[r²SCAN+SOC] CuGa₃As₂Te₂ (P4̄m2), n-type carriers (remark: The undoped crystal's own electrons and holes change the coefficient by 10 μV/K or more up to 10¹⁸ per cm³ at 600 K and up to 10¹⁹ at 900 K, and the second set's often at heavier doping and lower temperature too. Those values hang on the gap, and on giving electrons and holes the same relaxation time. r2SCAN usually makes a gap too narrow. HSE06 gives these bands a gap of 0.80 eV): highest power factor over relaxation time (300 K) = 6.8 ×10¹⁰ W/(m K² s), highest power factor over relaxation time (600 K) = 23 ×10¹⁰ W/(m K² s), highest power factor over relaxation time (900 K) = 48 ×10¹⁰ W/(m K² s)
[r²SCAN+rVV10] Ba₂MnAs₂ (Ibam), for T = 600 K: lattice thermal conductivity within one 100 nm grain (a) = 0.72 W/(m K), lattice thermal conductivity within one 100 nm grain (b) = 0.59 W/(m K), lattice thermal conductivity within one 100 nm grain (c) = 1.1 W/(m K)
[r²SCAN+SOC] stannite Cu2ZnGeS4 (I-42m), electrons (remark: The undoped crystal's own electrons and holes change the coefficient by 10 μV/K or more up to 10¹⁸ per cm³ at 900 K, and the second set's often at heavier doping and lower temperature too. Those values hang on the gap, and on giving electrons and holes the same relaxation time. r2SCAN usually makes a gap too narrow. HSE06 gives these bands a gap of 1.64 eV): Seebeck coefficient at 900 K (doping 1e+18 per cm³) = -413 μV/K, Seebeck coefficient at 900 K (doping 1e+19 per cm³) = -339 μV/K, Seebeck coefficient at 900 K (doping 1e+20 per cm³) = -192 μV/K, Seebeck coefficient at 900 K (doping 1e+21 per cm³) = -86 μV/K
[DFT-r2SCAN] CuCd₂InS₄ (I4̄2m): lowest optical phonon at the zone centre (negative if imaginary) = 61.50 cm⁻¹
[HSE06+SOC] LiNbF₆ (lithium hexafluoroniobate) (R3̄), holes (remark: The holes are so heavy that they may hop rather than move in bands, which the calculation assumes): Seebeck coefficient at 300 K (doping 1e+18 per cm³) = 879 μV/K, Seebeck coefficient at 300 K (doping 1e+19 per cm³) = 681 μV/K, Seebeck coefficient at 300 K (doping 1e+20 per cm³) = 482 μV/K, Seebeck coefficient at 300 K (doping 1e+21 per cm³) = 284 μV/K
[DFT-r2SCAN] NiCu₂ (Cmcm): states at the Fermi level per eV per atom of its element (Ni 3d) = 0.65, states at the Fermi level per eV per atom of its element (Cu 3d) = 0.095
[DFT-HSE06] rock-salt gallium monotelluride, Ni(Ga), 1/16 substitution: substitution energy = 0.33 eV
[DFT-r2SCAN] Mg₂RhCu₂ (R3̄m): field gradient Vzz (Mg) = 1.08 ×10²¹ V/m², field gradient's asymmetry (Mg) = 0.00, quadrupole coupling size (Mg) = 5.18 MHz, highest NQR line (Mg) = 1.55 MHz, field gradient Vzz (Rh) = -9.83 ×10²¹ V/m², field gradient's asymmetry (Rh) = 0.00
[DFT-PBEsol] Ba₆NaCd₂In₃ (Immm), (010) in-plane biaxial strain of -1%: calculated band gap = 0.00 eV
[r²SCAN+rVV10 shifted to the HSE06 gap] C₆H₄Br₂O (P2₁/c): refractive index at 589 nm (along b) = 1.75, refractive index at 589 nm (at 24° from c) = 1.93, refractive index at 589 nm (at 22° from a) = 2.00
[r²SCAN with HSE06 band edges] La3YO6 (R-3), Mg on Y's site, site 3a at 0 0 0, in the growth that favours it most: formation energy with Fermi level at valence band top (charge +1) = 1.23 eV, formation energy with Fermi level at valence band top (charge 0) = 1.97 eV, formation energy with Fermi level at valence band top (charge -1) = 3.03 eV
[DFT-r2SCAN] Pa₂OsAl₃ (P6₃/mmc): net magnetic moment = 0.13 μB per atom
[r²SCAN+U+rVV10] CsCrH₂F₆ (C2/c): formation energy = -2.52 eV per atom
[r²SCAN+rVV10 shifted to the HSE06 gap] RbKSnS₃ (P1̄): refractive index at long wavelengths = 1.99, electronic permittivity = 3.97, refractive index at 589 nm = 2.07, birefringence at long wavelengths = 0.112, birefringence at 589 nm = 0.125, Abbe number = 16
[MS-B86bl] Ba₂IrO₄ (I4/mmm), Sc(Ir), 1/5 substitution (remark: doubtful: it includes the strain energy of another functional's geometry): substitution energy = -8.69 eV
[DFT-r2SCAN] NiHg (Pm3̄m) (remark: metallic, and in good metals electrons carry most of the heat): bulk over shear modulus = 5.31, longitudinal sound speed = 3.52 km/s, transverse sound speed = 1.37 km/s, mean sound speed = 1.55 km/s, Debye temperature = 187 K, minimum lattice thermal conductivity = 0.57 W/(m K)
[r²SCAN+rVV10] C₁₂H₁₅ClN₂OS (P1̄): formation energy = -0.12 eV per atom
[r²SCAN with HSE06 band edges] anatase (titanium(IV) oxide), Pb(Ti), at the defect's most favorable μ limit: formation energy with Fermi level in mid gap = 2.17 eV
[DFT-HSE06] LuBrI₂ (P2₁/m), using the LaBrI₂ cell parameters: calculated smallest direct gap = 2.883 eV
[DFT-r2SCAN] Mg₃Pt₂Al (Fd3̄m): mean Bader charge (Mg) = 1.53 e, mean Bader charge (Pt) = -3.21 e, mean Bader charge (Al) = 1.83 e
[r²SCAN+U shifted to the HSE06 gap] Fe10OF19 (Amm2): refractive index at long wavelengths = 1.62, electronic permittivity = 2.62, refractive index at 589 nm = 1.68, birefringence at long wavelengths = 0.075, birefringence at 589 nm = 0.185, onset of direct absorption at 1 per μm = 2.29 eV
[DFT-r2SCAN] Cr2(PO4)(P2O7) (C2/c), (100) surface: surface energy = 0.36 J/m²
[DFT-r2SCAN] Ti₄CrSb₂ (I4/mcm): volume = 19.1 Å³ per atom
[r²SCAN+U] (101̄1) MgCrF₆ surface (R3̄), terminated by a half-occupied layer of Mg, with F beneath: moment within spheres of topmost atoms (Cr) = 1.56 μB
[r²SCAN+rVV10] Ba₂MgZrS₅ (Cmc2₁), for T = 300 K: median free path (heat carriers) = 22 nm, median speed (heat carriers) = 2.1 km/s, median lifetime (heat carriers) = 10 ps
[DFT-r2SCAN] Ni₃Zn₄ (R3̄m): formation energy = -0.15 eV per atom
[DFT-HSE06] (1 0 0) FeIr₂Ni₈ surface (C2/m), 12.3 Å thin film (remark: doubtful: the run may have ended in a false, metastable or unconverged electronic or spin state): work function = 4.59 eV
[r²SCAN+rVV10] SeAt (P1̄): nearest neighbours (Se–Se) = 2.37 Å, nearest neighbours (Se–At) = 2.84 Å
[r²SCAN+SOC] MgSn2O3 (Pnma), holes: Seebeck coefficient at 900 K (doping 1e+18 per cm³) = 619 μV/K, Seebeck coefficient at 900 K (doping 1e+19 per cm³) = 424 μV/K, Seebeck coefficient at 900 K (doping 1e+20 per cm³) = 229 μV/K, Seebeck coefficient at 900 K (doping 1e+21 per cm³) = 71 μV/K
[r²SCAN+rVV10] In₁₂Ge₂₃Se₆₅ glass (at.%) (remark: a learned potential made the glass; this method failed its lab check; its conductivities tend to be low): Allen-Feldman thermal conductivity at 300 K = 0.158 W/(m K), thermal diffusivity at 300 K = 0.121 mm²/s
[DFT-r2SCAN] CdSnTeO6 (P312): lowest optical phonon at the zone centre (negative if imaginary) = 111.9 cm⁻¹
[DFT-r2SCAN] Sr₂GeO₄ (strontium orthogermanate) (Ama2), (010) in-plane biaxial strain of -3%: lattice constant a = 7.678 Å, lattice constant b = 9.772 Å, lattice constant c = 5.705 Å, density = 4.840 g/cm³, mean distance to the nearest neighbour = 1.939 Å, shortest distance from O to its first shell of neighbours = 1.752 Å